β-Ag3VO4, free holes by r2SCAN + spin-orbit coupling (remark: The undoped crystal's own electrons and holes change the coefficient by 10 μV/K or more up to 10¹⁸ per cm³ at 600 K and up to 10¹⁹ at 900 K, and the second set's often at heavier doping and lower temperature too. Those values, of which some even have their sign reversed, hang on the gap, and on giving electrons and holes the same relaxation time. r2SCAN usually makes a gap too narrow. HSE06 gives these bands a gap of 1.98 eV) -> maximum S²σ/τ at 300 K 18 ×10¹⁰ W/(m K² s), maximum S²σ/τ at 600 K 29 ×10¹⁰ W/(m K² s), maximum S²σ/τ at 900 K 31 ×10¹⁰ W/(m K² s)
In3AsP2 (Cc), holes by HSE06 + spin-orbit coupling -> maximum S²σ/τ at 300 K 10 ×10¹⁰ W/(m K² s), maximum S²σ/τ at 600 K 34 ×10¹⁰ W/(m K² s), maximum S²σ/τ at 900 K 60 ×10¹⁰ W/(m K² s)
Ag2 Hg1 Se1 Si1 Te3 (Cm), conduction-band electrons by HSE06 + spin-orbit coupling -> maximum power factor divided by relaxation time at 300 K with a Seebeck coefficient magnitude of at least 100 μV/K 3.9 ×10¹⁰ W/(m K² s), maximum power factor divided by relaxation time at 600 K with a Seebeck coefficient magnitude of at least 100 μV/K 22 ×10¹⁰ W/(m K² s)
monoclinic fergusonite-type HoNbO4, free holes by r2SCAN + spin-orbit coupling -> maximum S²σ/τ at 300 K 10 ×10¹⁰ W/(m K² s), maximum S²σ/τ at 600 K 25 ×10¹⁰ W/(m K² s), maximum S²σ/τ at 900 K 32 ×10¹⁰ W/(m K² s)
Ag1 Cu1 Ga1 In1 Te4 (I-4), conduction-band electrons by r2SCAN + spin-orbit coupling (remark: The undoped crystal's own electrons and holes change the coefficient by 10 μV/K or more up to 10¹⁸ per cm³ at 900 K, and the second set's often at heavier doping and lower temperature too. Those values hang on the gap, and on giving electrons and holes the same relaxation time. r2SCAN usually makes a gap too narrow. HSE06 gives these bands a gap of 0.90 eV) -> maximum S²σ/τ at 300 K 3.1 ×10¹⁰ W/(m K² s), maximum S²σ/τ at 600 K 12 ×10¹⁰ W/(m K² s), maximum S²σ/τ at 900 K 27 ×10¹⁰ W/(m K² s)
Cd1 Cu2 S4 Si1 (I-42m), free holes by r2SCAN + spin-orbit coupling -> maximum S²σ/τ at 300 K 26 ×10¹⁰ W/(m K² s), maximum S²σ/τ at 600 K 64 ×10¹⁰ W/(m K² s), maximum S²σ/τ at 900 K 81 ×10¹⁰ W/(m K² s)
Bi4 S5 Se1 (C2/m), conduction-band electrons by r2SCAN + spin-orbit coupling (remark: The undoped crystal's own electrons and holes change the coefficient by 10 μV/K or more up to 10¹⁸ per cm³ at 300 K, up to 10¹⁹ at 600 K and up to 10²⁰ at 900 K, and the second set's often at heavier doping and lower temperature too. Those values hang on the gap, and on giving electrons and holes the same relaxation time. r2SCAN usually makes a gap too narrow. HSE06 gives these bands a gap of 0.44 eV) -> maximum S²σ/τ at 300 K 7.3 ×10¹⁰ W/(m K² s), maximum S²σ/τ at 600 K 20 ×10¹⁰ W/(m K² s), maximum S²σ/τ at 900 K 31 ×10¹⁰ W/(m K² s)
Ba1 Ga1 H1 Sn1 (P3m1), free holes by HSE06 + spin-orbit coupling -> maximum S²σ/τ at 300 K 3.1 ×10¹⁰ W/(m K² s), maximum S²σ/τ at 600 K 11 ×10¹⁰ W/(m K² s), maximum S²σ/τ at 900 K 27 ×10¹⁰ W/(m K² s)
delafossite LaCuO2 (R-3m), electrons by r2SCAN + spin-orbit coupling -> maximum S²σ/τ at 300 K 13 ×10¹⁰ W/(m K² s), maximum S²σ/τ at 600 K 34 ×10¹⁰ W/(m K² s), maximum S²σ/τ at 900 K 56 ×10¹⁰ W/(m K² s)
As2 Ba1 P1 (C2/m), free holes by HSE06 + spin-orbit coupling -> maximum S²σ/τ at 300 K 5.5 ×10¹⁰ W/(m K² s), maximum S²σ/τ at 600 K 14 ×10¹⁰ W/(m K² s), maximum S²σ/τ at 900 K 23 ×10¹⁰ W/(m K² s)
Ca5 O6 Sr1 (C2/m), conduction-band electrons by HSE06 + spin-orbit coupling -> maximum S²σ/τ at 300 K 11 ×10¹⁰ W/(m K² s), maximum S²σ/τ at 600 K 31 ×10¹⁰ W/(m K² s), maximum S²σ/τ at 900 K 54 ×10¹⁰ W/(m K² s)
Au3 La3 Sb4 (I-43d), conduction-band electrons by HSE06 + spin-orbit coupling -> maximum power factor divided by relaxation time at 300 K with a Seebeck coefficient magnitude of at least 100 μV/K 4.4 ×10¹⁰ W/(m K² s)
Al1 Ga1 Te2 (P-6m2), conduction-band electrons by r2SCAN + spin-orbit coupling (remark: The undoped crystal's own electrons and holes change the coefficient by 10 μV/K or more up to 10¹⁸ per cm³ at 900 K, and the second set's often at heavier doping and lower temperature too. Those values hang on the gap, and on giving electrons and holes the same relaxation time. r2SCAN usually makes a gap too narrow. HSE06 gives these bands a gap of 1.10 eV) -> maximum S²σ/τ at 300 K 10 ×10¹⁰ W/(m K² s), maximum S²σ/τ at 600 K 22 ×10¹⁰ W/(m K² s), maximum S²σ/τ at 900 K 38 ×10¹⁰ W/(m K² s)
Bi2 O12 S3 (C2/c), conduction-band electrons by r2SCAN + spin-orbit coupling (remark: The electrons are so heavy that they may hop rather than move in bands, which the calculation assumes) -> maximum S²σ/τ at 300 K 5.6 ×10¹⁰ W/(m K² s), maximum S²σ/τ at 600 K 8.7 ×10¹⁰ W/(m K² s), maximum S²σ/τ at 900 K 9.9 ×10¹⁰ W/(m K² s)
Ba1 F5 Sb1 (Pbcm), free holes by HSE06 + spin-orbit coupling -> maximum S²σ/τ at 300 K 5.4 ×10¹⁰ W/(m K² s)
ThNBr (P4/nmm), electrons by r2SCAN + spin-orbit coupling -> maximum S²σ/τ at 300 K 3.7 ×10¹⁰ W/(m K² s), maximum S²σ/τ at 600 K 9.8 ×10¹⁰ W/(m K² s), maximum S²σ/τ at 900 K 16 ×10¹⁰ W/(m K² s)
In1 Pd2 Sb1 Zr2 (I-42d), free holes by HSE06 + spin-orbit coupling -> maximum power factor divided by relaxation time at 300 K with a Seebeck coefficient magnitude of at least 100 μV/K 13 ×10¹⁰ W/(m K² s)
BaSrGe (Pnma), electrons by HSE06 + spin-orbit coupling -> maximum S²σ/τ at 300 K 2.3 ×10¹⁰ W/(m K² s)
Mg6 O8 Si1 (Fm-3m), conduction-band electrons by HSE06 + spin-orbit coupling -> maximum S²σ/τ at 300 K 2.6 ×10¹⁰ W/(m K² s), maximum S²σ/τ at 600 K 7.2 ×10¹⁰ W/(m K² s), maximum S²σ/τ at 900 K 13 ×10¹⁰ W/(m K² s)
ZnSc2Se4 spinel, free holes by r2SCAN + spin-orbit coupling (remark: The undoped crystal's own electrons and holes change the coefficient by 10 μV/K or more up to 10¹⁸ per cm³ at 600 K and up to 10¹⁹ at 900 K, and the second set's often at heavier doping and lower temperature too. Those values, of which some even have their sign reversed, hang on the gap, and on giving electrons and holes the same relaxation time. r2SCAN usually makes a gap too narrow. HSE06 gives these bands a gap of 0.85 eV) -> maximum S²σ/τ at 300 K 5.5 ×10¹⁰ W/(m K² s), maximum S²σ/τ at 600 K 15 ×10¹⁰ W/(m K² s), maximum S²σ/τ at 900 K 29 ×10¹⁰ W/(m K² s)
O8 Sn1 Sr1 V2 (C2/c), free holes by r2SCAN + spin-orbit coupling -> maximum S²σ/τ at 300 K 11 ×10¹⁰ W/(m K² s), maximum S²σ/τ at 600 K 19 ×10¹⁰ W/(m K² s), maximum S²σ/τ at 900 K 21 ×10¹⁰ W/(m K² s)
Ge1 In2 Mg1 N4 (I-42m), free holes by HSE06 + spin-orbit coupling -> maximum power factor divided by relaxation time at 300 K with a Seebeck coefficient magnitude of at least 100 μV/K 16 ×10¹⁰ W/(m K² s)
Al2 O4 Sr1 (Ama2), conduction-band electrons by r2SCAN + spin-orbit coupling -> maximum S²σ/τ at 300 K 2.8 ×10¹⁰ W/(m K² s), maximum S²σ/τ at 600 K 7.7 ×10¹⁰ W/(m K² s), maximum S²σ/τ at 900 K 14 ×10¹⁰ W/(m K² s)
Cu2HgSnSe2S2 (Fmm2), electrons by HSE06 + spin-orbit coupling -> maximum power factor divided by relaxation time at 600 K with a Seebeck coefficient magnitude of at least 100 μV/K 3.2 ×10¹⁰ W/(m K² s), maximum power factor divided by relaxation time at 900 K with a Seebeck coefficient magnitude of at least 100 μV/K 6.7 ×10¹⁰ W/(m K² s)